DFT results

Q: What does DFT-r2SCAN give for Zn4CsAs3 (P4/mmm)?
A: The bulk over shear modulus is 1.62, the longitudinal sound speed is 3.56 km/s, the transverse sound speed is 2.07 km/s, the mean sound speed is 2.30 km/s, the Debye temperature is 240 K and the minimum lattice thermal conductivity is 0.53 W/(m K).

Task: estimate the r²SCAN + SOC result for CuPtNi (P4/nmm).
Answer: orbital moments (spins along c, Ni) 0.041 μB

Task: estimate the r²SCAN+rVV10 result for SrLaAgTe3 (Cmcm).
Answer: mean Bader charge (Ag) -0.02 e, mean Bader charge (Sr) 1.51 e, mean Bader charge (La) 1.73 e and mean Bader charge (Te) -1.07 e

Task: estimate the r²SCAN+rVV10 result for Np2BaCs2S7 (I4/mmm).
Answer: electrons per atom (filled shells, Cs 5p) 6.0, band centre from the valence band top (filled shells, Cs 5p) -7.70 eV, electrons per atom (filled shells, Ba 5p) 6.0, band centre from the valence band top (filled shells, Ba 5p) -12.85 eV, electrons per atom (filled shells, Np 6d) 2.7 and electrons per atom (filled shells, Np 5f) 3.9

Q: What does DFT-r2SCAN give for Cu5Ni6Ge (Immm)?
A: The volume is 11.0 Å³/atom.

Task: estimate the DFT-HSE06 result for WTa2 (P4/mmm).
Answer: density of states within about 0.4 eV of the Fermi level 0.761 states/eV per atom

Q: What does rev-vdW-DF2 give for ZnCuBa2 (R3m)?
A: The formation energy is -0.18 eV/atom.

Task: estimate the r²SCAN+rVV10 result for C3H6NNaO4 (P21/c).
Answer: energy above hull 217 meV/atom, cohesive energy 4.39 eV/atom and density 1.87 g/cm³

Q: What does r²SCAN+rVV10 shifted to the HSE06 gap give for PbLiKS2 (C2/m)?
A: The refractive index at long wavelengths is 2.25, the electronic permittivity is 5.06, the refractive index at 589 nm is 2.41, the birefringence at long wavelengths is 0.047, the birefringence at 589 nm is 0.071 and the onset of direct absorption at 1 per μm is 2.67 eV.

Q: What does HSE06 + SOC give for AuLaO (P4/nmm)?
A: The undoped Seebeck coefficient (a, 300 K) is -658 μV/K, the undoped Seebeck coefficient (a, 600 K) is -377 μV/K, the undoped Seebeck coefficient (a, 900 K) is -254 μV/K, the undoped Seebeck coefficient (c, 300 K) is 724 μV/K, the undoped Seebeck coefficient (c, 600 K) is 452 μV/K and the undoped Seebeck coefficient (c, 900 K) is 363 μV/K.

Q: What does DFT-r2SCAN give for barium carbonate (C2/c)?
A: The highest phonon frequency is 1533 cm-1, the highest longitudinal phonon frequency at gamma is 1533 cm-1, the mean phonon frequency is 500 cm-1, the Debye temperature of the mean phonon frequency is 959 K, the widest phonon gap is 420 cm-1 and the zero point energy is 92.9 meV/atom.

Q: What does DFT-r2SCAN give for Zr4PdC2 (Cmcm)?
A: The colour CIELAB (L*) is 71, the colour CIELAB (a*) is 3, the colour CIELAB (b*) is 5 and the colour CIELAB (C*) is 5.

Q: What does DFT-r2SCAN give for Ga2CoTi6 (P-62m)?
A: The volume is 15.9 Å³/atom.

Q: What does DFT-r2SCAN give for UCoGe (Pnma)?
A: The elastic constant (C11) is 140 GPa, the elastic constant (C12) is 59.7 GPa, the elastic constant (C13) is 70.6 GPa, the elastic constant (C22) is 199 GPa, the elastic constant (C23) is 98.8 GPa and the elastic constant (C33) is 171 GPa.

Task: estimate the DFT-r2SCAN result for FePdGa2 (P4/mmm).
Answer: permittivity at 633 nm (ε1) 3.0 and permittivity at 633 nm (ε2) 26

Q: What does HLE17 give for CuFeP2O6 (R3)?
A: The largest spin moment on one atom is 3.806 μB.

Q: What does DFT-r2SCAN give for HgIrSe4 (P2/m)?
A: The density of states within about 0.2 eV of the Fermi level is 0.449 states/eV per atom.

Q: What does r²SCAN and HSE06 give for MoGd6O12 (R-3)?
A: The highest polar longitudinal frequency is 682 cm-1.

Task: estimate the DFT-r2SCAN result for Sr2Ni2In (Cmmm).
Answer: magnetisation 0.042 T and spin polarisation at Fermi level -12 %

Task: estimate the SevenNet-l3i5 (machine-learned potential) result for Sr4SSe3 (R-3m).
Answer: formation energy -2.08 eV/atom

Task: estimate the DFT-r2SCAN result for RhTb2Si3 (P63/mmc).
Answer: permittivity at 633 nm (ε1) 2.2 and permittivity at 633 nm (ε2) 22

Q: What does DFT-r2SCAN give for PdZr6Ge2 (P-62m)?
A: The width of hyperbolic range is 0.00 eV and the mean interband ε2 from 800 to 2500 nm is 37.

Task: estimate the DFT-HSE06 result for ZnCu2Au (100) (I4/mmm) (5.6 Å thick film).
Answer: density of states within about 0.2 eV of the Fermi level 0.265 states/eV per atom

Q: What does DFT-r2SCAN give for Na3Ce2CdS6 (C2/m)?
A: The formation energy is -1.72 eV/atom.